Calculated properties

## Y₃Au₃Bi₄ in No. 220
r²SCAN+rVV10 results
mean on site force constant (Y): 71 N/m
mean on site force constant (Au): 106 N/m
mean on site force constant (Bi): 113 N/m

## TaCl4F in I-4
r²SCAN+rVV10 results
mean on site force constant (Ta): 422 N/m
mean on site force constant (Cl): 112 N/m
mean on site force constant (F): 127 N/m

## CaAsP in No. 6
DFT-r2SCAN results
mean on site force constant (Ca): 77 N/m
mean on site force constant (As): 127 N/m
mean on site force constant (P): 119 N/m

## A-site-ordered spinel CuInCr₄Se₈
DFT-r2SCAN results
mean on site force constant (Cu): 50 N/m
mean on site force constant (In): 147 N/m
mean on site force constant (Cr): 166 N/m
mean on site force constant (Se): 135 N/m

## ZrSe in Pnma
DFT-r2SCAN results
mean on site force constant (Zr): 158 N/m
mean on site force constant (Se): 142 N/m

## AuCr₂Se₄ in No. 227
DFT-r2SCAN results
mean on site force constant (Au): 73 N/m
mean on site force constant (Cr): 143 N/m
mean on site force constant (Se): 127 N/m

## AgHfSi₂O₇ in No. 5
DFT-r2SCAN results
mean on site force constant (Ag): 130 N/m
mean on site force constant (Hf): 375 N/m
mean on site force constant (Si): 699 N/m
mean on site force constant (O): 308 N/m

## neodymium magnesium titanate in No. 14
DFT-r2SCAN results
mean on site force constant (Nd): 209 N/m
mean on site force constant (Mg): 188 N/m
mean on site force constant (Ti): 345 N/m
mean on site force constant (O): 183 N/m

## K5Pr4Si4O16F in I-4
DFT-r2SCAN results
mean on site force constant (K): 62 N/m
mean on site force constant (Pr): 210 N/m
mean on site force constant (Si): 737 N/m
mean on site force constant (O): 258 N/m
mean on site force constant (F): 56 N/m

## Au₃TaTe₄ in No. 215
r²SCAN+rVV10 results
mean on site force constant (Au): 84 N/m
mean on site force constant (Ta): 222 N/m
mean on site force constant (Te): 140 N/m

## M'-type terbium orthotantalate
DFT-r2SCAN results
mean on site force constant (Tb): 227 N/m
mean on site force constant (Ta): 592 N/m
mean on site force constant (O): 234 N/m

## CaMn2PN in Cmcm
DFT-r2SCAN results
mean on site force constant (Ca): 98 N/m
mean on site force constant (Mn): 185 N/m
mean on site force constant (P): 153 N/m
mean on site force constant (N): 197 N/m

## Rb3Li2GaMo4O16 in I-42d
DFT-r2SCAN results
mean on site force constant (Rb): 29 N/m
mean on site force constant (Li): 75 N/m
mean on site force constant (Ga): 376 N/m
mean on site force constant (Mo): 984 N/m
mean on site force constant (O): 268 N/m

## potassium tetrathiophosphate in No. 62
r²SCAN+rVV10 results
mean on site force constant (K): 32 N/m
mean on site force constant (P): 375 N/m
mean on site force constant (S): 132 N/m

## MnFe₂Sb₂(PO₄)₆ in No. 148
r²SCAN+U results
mean on site force constant (Mn): 71 N/m
mean on site force constant (Fe): 270 N/m
mean on site force constant (Sb): 653 N/m
mean on site force constant (P): 1001 N/m
mean on site force constant (O): 361 N/m

## Ca2CuO2Cl2 in I4/mmm
DFT-r2SCAN results
mean on site force constant (Ca): 86 N/m
mean on site force constant (Cu): 252 N/m
mean on site force constant (O): 160 N/m
mean on site force constant (Cl): 54 N/m